{"compound": "Ta5Al", "space_group": "Cmmm", "method": "DFT (r2SCAN)", "principal EFG component V_zz at the Al site [×10²¹ V/m²]": 0.65, "Al-site field-gradient asymmetry parameter": 0.51, "Al quadrupolar coupling magnitude [MHz]": 2.30, "frequency of the uppermost Al NQR line [MHz]": 0.661}
{"compound": "Cu2CdI2Br2", "space_group": "P2", "method": "r2SCAN+rVV10", "principal EFG component V_zz at the Cd site [×10²¹ V/m²]": -1.46, "Cd-site field-gradient asymmetry parameter": 0.79, "principal EFG component V_zz at the I site [×10²¹ V/m²]": -26.1, "I-site field-gradient asymmetry parameter": 0.65, "I quadrupolar coupling magnitude [MHz]": 434, "frequency of the uppermost I NQR line [MHz]": 121}
{"compound": "SrPtSeO6", "space_group": "P312", "method": "DFT (r2SCAN)", "principal EFG component V_zz at the Sr site [×10²¹ V/m²]": -8.40, "Sr-site field-gradient asymmetry parameter": 0.00, "Sr quadrupolar coupling magnitude [MHz]": 62.0, "frequency of the uppermost Sr NQR line [MHz]": 10.3, "principal EFG component V_zz at the Se site [×10²¹ V/m²]": 4.19, "Se-site field-gradient asymmetry parameter": 0.00}
{"compound": "BaCuPaSe4", "space_group": "P21/m", "method": "r2SCAN+rVV10", "principal EFG component V_zz at the Ba site [×10²¹ V/m²]": -7.68, "Ba-site field-gradient asymmetry parameter": 0.12, "Ba quadrupolar coupling magnitude [MHz]": 43.8, "frequency of the uppermost Ba NQR line [MHz]": 22.0, "principal EFG component V_zz at the Cu site [×10²¹ V/m²]": 0.86, "Cu-site field-gradient asymmetry parameter": 0.20}
{"compound": "Y2Ni4Al5", "space_group": "Fmmm", "method": "DFT (r2SCAN)", "principal EFG component V_zz at the Y site [×10²¹ V/m²]": 8.47, "Y-site field-gradient asymmetry parameter": 0.06, "principal EFG component V_zz at the Ni site [×10²¹ V/m²]": 1.93, "Ni-site field-gradient asymmetry parameter": 0.66, "Ni quadrupolar coupling magnitude [MHz]": 7.54, "frequency of the uppermost Ni NQR line [MHz]": 4.03}
{"compound": "ZnSiTeO6", "space_group": "P-31c", "method": "DFT (r2SCAN)", "principal EFG component V_zz at the Zn site [×10²¹ V/m²]": -0.75, "Zn-site field-gradient asymmetry parameter": 0.00, "Zn quadrupolar coupling magnitude [MHz]": 2.22, "frequency of the uppermost Zn NQR line [MHz]": 0.666, "principal EFG component V_zz at the Si site [×10²¹ V/m²]": 0.59, "Si-site field-gradient asymmetry parameter": 0.00}
{"compound": "V2SiO4", "space_group": "Fd-3m", "method": "r2SCAN+U", "principal EFG component V_zz at the V site [×10²¹ V/m²]": 1.21, "V-site field-gradient asymmetry parameter": 0.03, "V quadrupolar coupling magnitude [MHz]": 1.52, "frequency of the uppermost V NQR line [MHz]": 0.326, "principal EFG component V_zz at the Si site [×10²¹ V/m²]": 0.21, "Si-site field-gradient asymmetry parameter": 0.36}
{"compound": "RbBaVF6", "space_group": "P3m1", "method": "r2SCAN+U", "principal EFG component V_zz at the Rb site [×10²¹ V/m²]": -0.81, "Rb-site field-gradient asymmetry parameter": 0.00, "Rb quadrupolar coupling magnitude [MHz]": 2.62, "frequency of the uppermost Rb NQR line [MHz]": 1.31, "principal EFG component V_zz at the Ba site [×10²¹ V/m²]": -3.53, "Ba-site field-gradient asymmetry parameter": 0.00}
{"compound": "Y4GaCBi", "space_group": "Cmcm", "method": "DFT (r2SCAN)", "principal EFG component V_zz at the Bi site [×10²¹ V/m²]": -21.3, "Bi-site field-gradient asymmetry parameter": 0.11, "Bi quadrupolar coupling magnitude [MHz]": 217, "frequency of the uppermost Bi NQR line [MHz]": 36.2}
{"compound": "RuRh3Al4", "space_group": "Pmmm", "method": "DFT (r2SCAN)", "principal EFG component V_zz at the Ru site [×10²¹ V/m²]": -6.20, "Ru-site field-gradient asymmetry parameter": 0.08, "Ru quadrupolar coupling magnitude [MHz]": 68.9, "frequency of the uppermost Ru NQR line [MHz]": 20.6}
{"compound": "Sr2MgIr4Sn3", "space_group": "P-4m2", "method": "DFT (r2SCAN)", "principal EFG component V_zz at the Sr site [×10²¹ V/m²]": 1.80, "Sr-site field-gradient asymmetry parameter": 0.55, "Sr quadrupolar coupling magnitude [MHz]": 13.3, "frequency of the uppermost Sr NQR line [MHz]": 2.16, "principal EFG component V_zz at the Mg site [×10²¹ V/m²]": 0.44, "Mg-site field-gradient asymmetry parameter": 0.00}
{"compound": "La4Ni2GaGe4", "space_group": "C2/m", "method": "DFT (r2SCAN)", "principal EFG component V_zz at the Ni site [×10²¹ V/m²]": 1.50, "Ni-site field-gradient asymmetry parameter": 0.97, "Ni quadrupolar coupling magnitude [MHz]": 5.88, "frequency of the uppermost Ni NQR line [MHz]": 3.37, "principal EFG component V_zz at the Ga site [×10²¹ V/m²]": -7.81, "Ga-site field-gradient asymmetry parameter": 0.35}
{"compound": "FePd8Zn2", "space_group": "Immm", "method": "DFT (r2SCAN)", "principal EFG component V_zz at the Fe site [×10²¹ V/m²]": 1.31, "Fe-site field-gradient asymmetry parameter": 0.87, "principal EFG component V_zz at the Zn site [×10²¹ V/m²]": 0.60, "Zn-site field-gradient asymmetry parameter": 0.81, "Zn quadrupolar coupling magnitude [MHz]": 1.78, "frequency of the uppermost Zn NQR line [MHz]": 0.485}
{"compound": "MgZnNiMnTi4O12", "space_group": "P1", "method": "r2SCAN+U", "principal EFG component V_zz at the Mg site [×10²¹ V/m²]": 0.31, "Mg-site field-gradient asymmetry parameter": 0.81, "Mg quadrupolar coupling magnitude [MHz]": 1.48, "frequency of the uppermost Mg NQR line [MHz]": 0.404, "principal EFG component V_zz at the Zn site [×10²¹ V/m²]": 2.10, "Zn-site field-gradient asymmetry parameter": 0.49}
{"compound": "Ba2AgGe3", "space_group": "Fddd", "method": "DFT (r2SCAN)", "principal EFG component V_zz at the Ag site [×10²¹ V/m²]": 15.7, "Ag-site field-gradient asymmetry parameter": 0.01}
{"compound": "NaTaSeS", "space_group": "P63mc", "method": "DFT (r2SCAN)", "principal EFG component V_zz at the Na site [×10²¹ V/m²]": -0.87, "Na-site field-gradient asymmetry parameter": 0.00, "Na quadrupolar coupling magnitude [MHz]": 2.18, "frequency of the uppermost Na NQR line [MHz]": 1.09, "principal EFG component V_zz at the Ta site [×10²¹ V/m²]": -8.13, "Ta-site field-gradient asymmetry parameter": 0.00}
{"compound": "CdGa2I2Br2", "space_group": "C2/m", "method": "r2SCAN+rVV10", "principal EFG component V_zz at the Cd site [×10²¹ V/m²]": 1.56, "Cd-site field-gradient asymmetry parameter": 0.22, "principal EFG component V_zz at the Ga site [×10²¹ V/m²]": -2.04, "Ga-site field-gradient asymmetry parameter": 0.17, "Ga quadrupolar coupling magnitude [MHz]": 8.44, "frequency of the uppermost Ga NQR line [MHz]": 4.24}
{"compound": "La2Au3Zn6", "space_group": "P-62m", "method": "DFT (r2SCAN)", "principal EFG component V_zz at the La site [×10²¹ V/m²]": 1.78, "La-site field-gradient asymmetry parameter": 0.00, "La quadrupolar coupling magnitude [MHz]": 8.85, "frequency of the uppermost La NQR line [MHz]": 1.90}
{"compound": "C12H7Cl4NO2S", "space_group": "P-1", "method": "r2SCAN+rVV10", "principal EFG component V_zz at the N site [×10²¹ V/m²]": -9.95, "N-site field-gradient asymmetry parameter": 0.41, "N quadrupolar coupling magnitude [MHz]": 4.92, "frequency of the uppermost N NQR line [MHz]": 4.19, "principal EFG component V_zz at the S site [×10²¹ V/m²]": 4.78, "S-site field-gradient asymmetry parameter": 0.14}
{"compound": "Hf2ZrIn", "space_group": "P4/mmm", "method": "DFT (r2SCAN)", "principal EFG component V_zz at the Hf site [×10²¹ V/m²]": -12.3, "Hf-site field-gradient asymmetry parameter": 0.03, "Hf quadrupolar coupling magnitude [MHz]": 998, "frequency of the uppermost Hf NQR line [MHz]": 214, "principal EFG component V_zz at the Zr site [×10²¹ V/m²]": -3.97, "Zr-site field-gradient asymmetry parameter": 0.00}
{"compound": "Hf3Ti2Cu3", "space_group": "Immm", "method": "DFT (r2SCAN)", "principal EFG component V_zz at the Ti site [×10²¹ V/m²]": -2.05, "Ti-site field-gradient asymmetry parameter": 0.55, "Ti quadrupolar coupling magnitude [MHz]": 12.2, "frequency of the uppermost Ti NQR line [MHz]": 2.54}
{"compound": "BaAgAu3", "space_group": "Cmcm", "method": "DFT (r2SCAN)", "principal EFG component V_zz at the Ba site [×10²¹ V/m²]": 2.92, "Ba-site field-gradient asymmetry parameter": 0.04, "Ba quadrupolar coupling magnitude [MHz]": 16.7, "frequency of the uppermost Ba NQR line [MHz]": 8.34, "principal EFG component V_zz at the Ag site [×10²¹ V/m²]": 3.69, "Ag-site field-gradient asymmetry parameter": 0.59}
{"compound": "C2H8Co2O8P2", "space_group": "P21/c", "method": "r2SCAN+rVV10", "principal EFG component V_zz at the P site [×10²¹ V/m²]": -3.17, "P-site field-gradient asymmetry parameter": 0.69}
{"compound": "CsTl2CuBr5", "space_group": "I422", "method": "r2SCAN+U+rVV10", "principal EFG component V_zz at the Tl site [×10²¹ V/m²]": -7.62, "Tl-site field-gradient asymmetry parameter": 0.39, "principal EFG component V_zz at the Cu site [×10²¹ V/m²]": -12.9, "Cu-site field-gradient asymmetry parameter": 0.16, "Cu quadrupolar coupling magnitude [MHz]": 68.8, "frequency of the uppermost Cu NQR line [MHz]": 34.6}